DFT results

formula	symmetry	theory	remark	result
Ti₂C	P4₂/mnm	DFT-PBEsol	-	unit-cell volume 77.22 Å³; number of atoms in the cell 6; volume per atom 12.87 Å³
MnFeGe	P6₃/mmc	MACE-MPA-0 (machine-learned potential)	-	unit-cell volume 74.80 Å³; number of formula units Z 2; volume per atom 12.47 Å³
MnRu₂PtNi₄	P4/mmm	DFT-PBEsol	-	unit-cell volume (Z = 1) 95.40 Å³
RaSrSTe	R3m	rSCAN	-	unit-cell volume (hexagonal axes) 442.0 Å³; number of formula units Z 3
FeB-type TiSi	Pnma	DFT-PBE	-	unit-cell volume (8 atoms) 119.8 Å³
C9H9FN2O	P-1	r2SCAN+rVV10	-	unit-cell volume 397.3 Å³; number of atoms in the cell 44
ordered PtIn₁.₅Al₀.₅	Cmmm	PET-MAD-S 1.6 (machine-learned potential)	-	unit-cell volume 499.1 Å³; number of atoms in the cell 24
NbNiB	Cmcm	DFT (r2SCAN)	-	unit-cell volume (Z = 4) 133.1 Å³
MgHgMn₂Te₄	R3m	DFT (r2SCAN)	not the ground state	unit-cell volume (hexagonal axes) 802.3 Å³; number of atoms in the cell 24
AgCuSn	I4/mmm	DFT-PBEsol	-	unit-cell volume (12 atoms) 209.6 Å³
TiSiO₄	P2₁	DFT (r2SCAN)	-	unit-cell volume 405.7 Å³; number of formula units Z 4
FeAu₂Be	P4mm	DFT-PBE	-	unit-cell volume (Z = 5) 276.0 Å³